Crystal; Symmetry; System; Theory; Result
AgAuSc2; P4/mmm; -; r²SCAN; volume per atom 20 Å3/atom
Ge3Si6Sn; Imm2; -; GGA-PBEsol; lowest optical phonon frequency at Γ (imaginary shown as negative) 50.82 1/cm
lanthanum tungsten nitride; Amm2; -; r²SCAN; "interband threshold energy Eib 0.41 eV; absorptance averaged over the solar spectrum in the opaque limit 68 %; visible light transmittance of a 10 nm film 57 %; width of the energy range where the principal components of Re ε differ in sign 0.00 eV; interband ε2 averaged over 800–2500 nm 4.4"
F9NaNp2; Pnma; -; HSE; theoretical band gap 3.7 eV
AgAlCuZn; P4mm; -; r²SCAN; "principal component of the electric field gradient at the zinc site 1.28 ×10²¹ V/m²; Zn quadrupolar asymmetry parameter ηQ 0.00; magnitude of CQ(Zn) 3.78 MHz; highest-frequency Zn NQR line 1.13 MHz; principal component of the electric field gradient at the aluminum site 0.03 ×10²¹ V/m²"
diantimony trisulfide; P21/c; at 600 K; r2SCAN+rVV10; "cubic anharmonic force as a percentage of the harmonic force at classical thermal displacements 25; four-phonon percentage of the total scattering rate of heat-carrying phonons 17; percentage of κ_lat carried by phonon coherences 17"
BeCdS3Zn; Cm; -; DFT-LDA; CBM effective mass 0.20 m_0
Cu3NbSTe3; R3m; -; r²SCAN; "no 3.005; refractive index for polarisation parallel to the c-axis 2.840"
silicon(IV) chloride; I-43m; on the lattice of SiBr4; M06-2X; theoretical band gap 9.8 eV
Mn4CoRu; Cmmm; -; r²SCAN; density of electronic states at εF 0.52 per eV per atom
BaRhZn3; Imma; -; r²SCAN; "unscreened Drude plasma frequency ħω_p 3.29 eV; lowest principal unscreened plasma frequency 2.81 eV; position of the lowest plasmon resonance 11.35 eV; absorptance averaged over the solar spectrum in the opaque limit 53 %; visible light transmittance of a 10 nm film 36 %; width of the energy range where the principal components of Re ε differ in sign 0.00 eV"
Cr2FeIr; Immm; -; r2SCAN + SOC; "orbital moment μL of Fe for spins parallel to the a axis 0.072 μ_B; Cr orbital moment for magnetization along the b axis 0.020 μ_B; Fe orbital moment for magnetization along the b axis 0.062 μ_B"